At the r2SCAN's bands fitted to HSE06's (with spin-orbit coupling) level, ordered ZnTe0.8S0.2 (I-4, tetragonal) (temperature: 600, bands: hse06, carriers: electrons, doping: 19) shows an E_g of the adopted band structure in HSE06 with spin-orbit interaction of 2.13 eV.